Simulation summary

DFT (PBEsol) run on Sc₃Pd₂Al₂Ga₂ (space group Pm) finished: DOS near E_F (about ±0.4 eV) = 0.569 states/eV per atom